First-principles data

Sr₂SnPbO₆ (space group I4/m, #87) / MACE-MPA-0 (machine-learned potential) / cell volume (Z = 2): 290.9 Å³
Hf5ZrC4N2 (space group C2/m) / PET-OMat-S (machine-learned potential) / cell volume: 296.7 Å³ / number of formula units Z: 2
Mg₂Sn₂GeO₈ (space group C2, #5) / rigid-ion Morse (force field) / cell volume (26 atoms): 308.0 Å³ / volume per atom: 11.85 Å³
InAl₃Sb₄ (space group Cm, #8) / PBE0+SOC / cell volume: 489.3 Å³ / number of formula units Z: 2 / volume per atom: 30.58 Å³